DFT results

Crystal	Space group	Theory	Magnitude of C$_Q$(Ga) [MHz]	Highest nuclear quadrupole resonance frequency of gallium [MHz]
ScAuGa2	P4/mmm	r2SCAN	27.0	13.6